Computed values

With HSE06 with spin–orbit coupling, we obtain for n-type carriers in Sc2(SO4)3 (R-3c) (remark: The electrons are so heavy that they may hop rather than move in bands, which the calculation assumes) a maximum PF/τ at 300 K of 4.4 ×10¹⁰ W/(m K² s), a maximum PF/τ at 600 K of 6.3 ×10¹⁰ W/(m K² s) and a maximum PF/τ at 900 K of 6.9 ×10¹⁰ W/(m K² s).
With HSE06 with spin–orbit coupling, we obtain for electrons in BeSe (P42/mnm) a maximum PF/τ at 300 K of 5.5 ×10¹⁰ W/(m K² s), a maximum PF/τ at 600 K of 20 ×10¹⁰ W/(m K² s) and a maximum PF/τ at 900 K of 44 ×10¹⁰ W/(m K² s).